Computed values

HSE06 run on CaMgPI [No. 164] finished: conventional cell volume = 237.2 Å³, number of atoms in the cell = 8
r²SCAN+rVV10 run on CuPtS2 [No. 10] finished: volume of the unit cell = 139.7 Å³, number of atoms in the cell = 8, volume per atom = 17.46 Å³
GGA-PBEsol run on Ca2RuPdZn [Imm2] finished: unit cell volume = 201.5 Å³, number of atoms in the cell = 10
PET-OMat-S (machine-learned potential) run on 3C-aluminum nitride finished: cell volume (Z = 4) = 85.31 Å³
r²SCAN+U run on Rb4LiPu3O12 [No. 87] finished: cell volume (40 atoms) = 634.8 Å³
SevenNet-l3i5 (machine-learned potential) run on La2TeS [R-3m] finished: unit-cell volume (hexagonal axes) = 356.3 Å³, number of formula units Z = 3
r²SCAN+U run on FeAlTiO5 [No. 36] finished: unit cell volume (32 atoms) = 345.9 Å³, volume per atom = 10.81 Å³
PW91 run on LiHTaNbO6 [R3] finished: cell volume (hexagonal axes) = 296.2 Å³, number of atoms in the cell = 30